Computed values

## ordered Mg0.5Cd0.5S (I-42d)
r²SCAN results
conventional cell volume: 382.9 Å³
number of atoms in the cell: 16

## La2ON (I41/amd)
r²SCAN+rVV10 results
unit cell volume (16 atoms): 281.9 Å³
volume per atom: 17.62 Å³

## TiMnRu2Si2 (P-3m1)
PBEsol results
unit cell volume: 74.04 Å³
number of formula units Z: 1

## zinc antimonate (ZnSb2O6) (P4_2/mnm)
r²SCAN results
volume of the conventional unit cell (18 atoms): 203.8 Å³

## Na2Mg3C6Cl8 (C2/m)
r²SCAN+rVV10 results
volume of the conventional unit cell (114 atoms): 2096 Å³

## zinc-blende Si0.5Ge0.5
PBE results
volume of the conventional unit cell: 176.5 Å³
number of atoms in the cell: 8
volume per atom: 22.06 Å³

## Sr2ZrSnO6 (Fm-3m)
PBE results
unit-cell volume (Z = 4): 575.4 Å³
volume per atom: 14.38 Å³

## Sc3MoN4 (P2/c)
r²SCAN results
cell volume V (16 atoms): 174.4 Å³

## GeZrO3 (Pm-3m)
LAK results
unit cell volume: 71.47 Å³
number of formula units Z: 1

## arsenic pentasulfide (As2S5) (C2/c)
r²SCAN+rVV10 results
unit cell volume (28 atoms): 704.5 Å³

## Te2AsPS (C2/m)
PET-OMAD-S+D3(BJ) (machine-learned potential) results
cell volume V (Z = 4): 443.5 Å³

## RbTl2TaBr8 (P2/m)
r²SCAN+rVV10 results
unit cell volume (Z = 1): 421.8 Å³
volume per atom: 35.15 Å³

## K35F39 (P2/m)
r²SCAN+rVV10 results
volume of the unit cell (74 atoms): 1439 Å³

## ZnAl2SnSb4 (I-42m)
r²SCAN results
volume of the unit cell (Z = 2): 487.5 Å³
volume per atom: 30.47 Å³

## Hf2GeO6 (P-3m1)
PBE results
unit-cell volume (9 atoms): 93.86 Å³

## Ga2AlBP4 (P3m1)
LDA results
cell volume V (8 atoms): 141.2 Å³

## Rb2SeCl6 (Fm-3m)
HSE06 results
cell volume V: 1062 Å³
number of atoms in the cell: 36

## CsVAs2 (Fd-3m)
HSE06 results
cell volume V (Z = 8): 1143 Å³

## TaNF (Cmmm)
MACE-MPA-0 (machine-learned potential) results
unit cell volume: 154.1 Å³
number of formula units Z: 4

## chromium(II) chloride (CrCl2) (Pnnm)
r²SCAN-L results
unit-cell volume (Z = 2): 140.1 Å³

## ordered Ge0.25Si0.75 (R-3)
r²SCAN results
unit-cell volume (hexagonal axes): 455.0 Å³
number of atoms in the cell: 24

## AgIn2PSe2 (I-4m2)
PBEsol results
volume of the unit cell (12 atoms): 320.0 Å³
volume per atom: 26.66 Å³

## Zr3As2P (P-3m1)
r²SCAN results
cell volume (6 atoms): 118.3 Å³

## ordered In0.4Al0.6As0.2Sb0.8 (R3m)
r²SCAN results
cell volume V (hexagonal axes, 30 atoms): 909.3 Å³

## AsSbSeTe2 (P2_1/m)
PBE+D3(BJ) results
cell volume V (10 atoms): 275.1 Å³

## GaAlS2 (I4/mcm)
r²SCAN results
conventional cell volume: 336.9 Å³
number of formula units Z: 4

## barium azide (Ba(N3)2) (P2_1/m)
r²SCAN+rVV10 results
conventional cell volume (14 atoms): 222.2 Å³

## tin dioxide (SnO2) (Pnma)
r²SCAN results
volume of the unit cell: 139.4 Å³
number of atoms in the cell: 12
volume per atom: 11.62 Å³

## C16H16ClN3O4 (P-1)
r²SCAN+rVV10 results
volume of the unit cell (Z = 2): 764.8 Å³

## HgMg2SeTe2 (I-4m2)
PET-OMat-S (machine-learned potential) results
volume of the conventional unit cell: 390.4 Å³
number of atoms in the cell: 12
volume per atom: 32.53 Å³

## Al4Si4Te3S (Pm)
rVV10 results
volume of the unit cell: 318.1 Å³
number of formula units Z: 1
volume per atom: 26.51 Å³

## MnCo3 (R-3m)
PET-OMat-S (machine-learned potential) results
cell volume V (hexagonal axes): 137.1 Å³
number of formula units Z: 3